First-principles data

Calculations on Nb3Pd4Si4 (space group Immm) with HSE12s yield a unit-cell volume (22 atoms) of 331.4 Å³. With PET-OMat-S (machine-learned potential), we obtain for NiTeO (space group #129) (remark: doubtful: it relaxed to a cell whose proportions differ from the given one's by over 8%) a unit-cell volume of 115.0 Å³, a number of formula units Z of 2 and a volume per atom of 19.17 Å³. Calculations on FePb4 (space group P4/mcc) with MS1 (remark: doubtful) yield a unit-cell volume (10 atoms) of 265.4 Å³ and a volume per atom of 26.54 Å³. With r2SCAN, we obtain for TiZrHf2N (space group #123) a unit-cell volume (5 atoms) of 89.10 Å³. Calculations on Ra2Fe3O8 (space group #121) with HSE06 yield a unit-cell volume of 1002 Å³ and a number of atoms in the cell of 52. Calculations on MgB2S4 (space group I4/m) with PBEsol yield a unit-cell volume of 234.6 Å³, a number of atoms in the cell of 14 and a volume per atom of 16.76 Å³. Calculations on Cu3ZrSc (space group #12) with r2SCAN yield a unit-cell volume (20 atoms) of 322.6 Å³. Calculations on IrCsTe2 (space group #166) with r2SCAN yield a unit-cell volume (hexagonal axes, Z = 3) of 372.0 Å³. With HSE06+D3, we obtain for phosphorus triiodide (space group #160) a unit-cell volume (hexagonal axes) of 449.3 Å³ and a number of atoms in the cell of 12. Calculations on Sc16O15 (space group #166) with r2SCAN yield a unit-cell volume (hexagonal axes, Z = 3) of 1057 Å³ and a volume per atom of 11.37 Å³. With r²SCAN+rVV10, we obtain for Nb3RbO2N4 (space group #15) a unit-cell volume of 608.8 Å³ and a number of formula units Z of 4. With PBE, we obtain for ZnMoCs2F6 (space group #225) a unit-cell volume of 958.0 Å³, a number of formula units Z of 4 and a volume per atom of 23.95 Å³. With r²SCAN+U, we obtain for PaNiCu2O6 (space group #15) a unit-cell volume of 439.2 Å³ and a number of formula units Z of 4. Calculations on SnC4Si7 (space group Cm) with PET-OMat-S (machine-learned potential) yield a unit-cell volume of 334.1 Å³ and a number of formula units Z of 2. With r2SCAN, we obtain for ZnCdMg2Se4 (space group #121) a unit-cell volume of 414.2 Å³ and a number of formula units Z of 2. With r2SCAN, we obtain for PtTa (space group #221) a unit-cell volume (Z = 1) of 33.70 Å³ and a volume per atom of 16.85 Å³. With rVV10, we obtain for niobium ditelluride (space group #187) a unit-cell volume (Z = 4) of 333.5 Å³. Calculations on Mn2BaSb2 (space group #139) with PET-OMat-S (machine-learned potential) (remark: doubtful: it relaxed to a cell whose proportions differ from the given one's by over 8%) yield a unit-cell volume of 269.2 Å³ and a number of formula units Z of 2. Calculations on Ti6AlN7 (space group C2/m) with PBE yield a unit-cell volume (28 atoms) of 264.6 Å³ and a volume per atom of 9.448 Å³. With r2SCAN, we obtain for antifluorite Li2S (space group Fm-3m) a unit-cell volume (Z = 4) of 183.6 Å³. Calculations on ZnAg2Cd3 (space group #65) with PBEsol yield a unit-cell volume of 429.3 Å³, a number of formula units Z of 4 and a volume per atom of 17.89 Å³. Calculations on Cs2SBr6 (space group Fm-3m) with r²SCAN+rVV10 yield a unit-cell volume of 1183 Å³, a number of formula units Z of 4 and a volume per atom of 32.87 Å³. With LDA, we obtain for TlYSe2 (space group #194) a unit-cell volume (8 atoms) of 213.1 Å³. Calculations on ScSi2TaO8 (space group #119) with PBEsol yield a unit-cell volume (Z = 2) of 249.1 Å³. Calculations on KGeNO (space group #59) with HSE06 yield a unit-cell volume of 99.26 Å³ and a number of atoms in the cell of 8. Calculations on InNiCo (space group #156) with SevenNet-0 (machine-learned potential) yield a unit-cell volume of 83.83 Å³, a number of formula units Z of 2 and a volume per atom of 13.97 Å³. Calculations on HfSiO4 (space group F-43m) with SevenNet-0+D3(BJ) (machine-learned potential) yield a unit-cell volume (24 atoms) of 556.7 Å³ and a volume per atom of 23.19 Å³. With PBEsol, we obtain for LaGeNO2 (space group #24) a unit-cell volume (20 atoms) of 230.9 Å³. With PBE, we obtain for Fe4NdAs12 skutterudite a unit-cell volume of 582.8 Å³ and a number of formula units Z of 2. Calculations on CuZrHf2N (space group #123) with r2SCAN yield a unit-cell volume (5 atoms) of 83.39 Å³. Calculations on sulfuryl chloride (space group #43) with r²SCAN+D3(BJ) (remark: doubtful: it relaxed to a cell whose proportions differ from the given one's by over 8%) yield a unit-cell volume (40 atoms) of 827.1 Å³. Calculations on CuZn2Y2 (space group #12) with HSE06 yield a unit-cell volume of 421.8 Å³, a number of atoms in the cell of 20 and a volume per atom of 21.09 Å³.